Computed values

CH₃Cl₃Te [No. 14] by r2SCAN+rVV10 -> shear modulus of elasticity 4.5 GPa, tensile modulus 12.0 GPa, negative ratio of transverse to axial strain 0.33, ρ_calc 2.81 g/cc, bulk modulus under hydrostatic loading 11.9 GPa, universal anisotropy index A^U 0.93
Na₄NpO₄(OH)₃·2H₂O [No. 2] by r2SCAN -> shear modulus of elasticity 15.7 GPa, tensile modulus 41.1 GPa, negative ratio of transverse to axial strain 0.31, ρ_calc 3.46 g/cc, bulk modulus under hydrostatic loading 35.7 GPa, universal anisotropy index A^U 0.91
Nb₆PbSi [No. 210] by r2SCAN -> shear modulus of elasticity 59 GPa, tensile modulus 157 GPa
Ca2CuOsO6 [P-1] by r2SCAN+U -> shear modulus of elasticity 47.9 GPa, tensile modulus 128 GPa
Ca₂NiP₂ [No. 12] by r2SCAN -> shear modulus of elasticity 46.1 GPa, tensile modulus 115 GPa, negative ratio of transverse to axial strain 0.25, ρ_calc 3.40 g/cc, bulk modulus under hydrostatic loading 74.7 GPa, universal anisotropy index A^U 0.43
LaPtSi [No. 109] by r2SCAN -> shear modulus of elasticity 39 GPa, tensile modulus 106 GPa
RhGeTe [No. 61] by r2SCAN+rVV10 -> shear modulus of elasticity 80 GPa, tensile modulus 198 GPa
Zr₂Ge [No. 180] by r2SCAN -> shear modulus of elasticity 89 GPa, tensile modulus 216 GPa
BaAsF₅ [No. 57] by r2SCAN -> shear modulus of elasticity 17.1 GPa, tensile modulus 42.2 GPa, negative ratio of transverse to axial strain 0.23, ρ_calc 4.30 g/cc, bulk modulus under hydrostatic loading 26.0 GPa, universal anisotropy index A^U 0.94
Ti5B6 [Cmmm] by r2SCAN -> shear modulus of elasticity 218 GPa, tensile modulus 495 GPa, negative ratio of transverse to axial strain 0.14, ρ_calc 4.59 g/cc, bulk modulus under hydrostatic loading 226 GPa, universal anisotropy index A^U 0.10
Zr₂Fe₂Al [No. 65] by r2SCAN -> shear modulus of elasticity 55.2 GPa, tensile modulus 143 GPa, negative ratio of transverse to axial strain 0.30, ρ_calc 6.23 g/cc, bulk modulus under hydrostatic loading 118 GPa, universal anisotropy index A^U 1.5
MgAg₄Au [No. 12] by r2SCAN -> shear modulus of elasticity 31.0 GPa, tensile modulus 84.2 GPa, negative ratio of transverse to axial strain 0.36, ρ_calc 10.4 g/cc, bulk modulus under hydrostatic loading 101 GPa, universal anisotropy index A^U 1.4
ZnGa₂SiN₄ [No. 121] by r2SCAN -> shear modulus of elasticity 120 GPa, tensile modulus 301 GPa
VW [Imma] by r2SCAN -> shear modulus of elasticity 74.4 GPa, tensile modulus 203 GPa, negative ratio of transverse to axial strain 0.37, ρ_calc 13.4 g/cc, bulk modulus under hydrostatic loading 254 GPa, universal anisotropy index A^U 0.47
VRh₂Al₃ [No. 123] by r2SCAN -> shear modulus of elasticity 93.6 GPa, tensile modulus 237 GPa, negative ratio of transverse to axial strain 0.27, ρ_calc 6.82 g/cc, bulk modulus under hydrostatic loading 170 GPa, universal anisotropy index A^U 0.73
Rh₄Sn₃P [No. 6] by r2SCAN -> shear modulus of elasticity 46.2 GPa, tensile modulus 125 GPa, negative ratio of transverse to axial strain 0.35, ρ_calc 9.50 g/cc, bulk modulus under hydrostatic loading 131 GPa, universal anisotropy index A^U 2.3
Y₂CoPtSi₄ [No. 38] by r2SCAN -> shear modulus of elasticity 56.1 GPa, tensile modulus 148 GPa, negative ratio of transverse to axial strain 0.32, ρ_calc 6.63 g/cc, bulk modulus under hydrostatic loading 133 GPa, universal anisotropy index A^U 0.40
Rb2CuNbTe4 [Pca21] by r2SCAN -> shear modulus of elasticity 7 GPa, tensile modulus 17 GPa
Li₄(BH₄)(NH₂)₃ [No. 199] by r2SCAN -> shear modulus of elasticity 12.3 GPa, tensile modulus 31.5 GPa, negative ratio of transverse to axial strain 0.28, ρ_calc 1.05 g/cc, bulk modulus under hydrostatic loading 23.8 GPa, universal anisotropy index A^U 0.29
HfGa [No. 141] by r2SCAN -> shear modulus of elasticity 87.2 GPa, tensile modulus 215 GPa, negative ratio of transverse to axial strain 0.23, ρ_calc 11.2 g/cc, bulk modulus under hydrostatic loading 133 GPa, universal anisotropy index A^U 0.51
U2O2Cl5 [Cmmm] by r2SCAN+U -> shear modulus of elasticity 19.3 GPa, tensile modulus 51.0 GPa, negative ratio of transverse to axial strain 0.32, ρ_calc 4.70 g/cc, bulk modulus under hydrostatic loading 40.4 GPa, universal anisotropy index A^U 17
Ni3(O2)4 [R-3] by r2SCAN+U -> shear modulus of elasticity 75.0 GPa, tensile modulus 187 GPa, negative ratio of transverse to axial strain 0.25, ρ_calc 4.88 g/cc, bulk modulus under hydrostatic loading 123 GPa, universal anisotropy index A^U 0.35
La₃Pt₇Au₂ [No. 166] by r2SCAN -> shear modulus of elasticity 50.0 GPa, tensile modulus 136 GPa, negative ratio of transverse to axial strain 0.36, ρ_calc 15.2 g/cc, bulk modulus under hydrostatic loading 158 GPa, universal anisotropy index A^U 0.55
ZrGe₂O₆ [No. 136] by r2SCAN -> shear modulus of elasticity 121 GPa, tensile modulus 310 GPa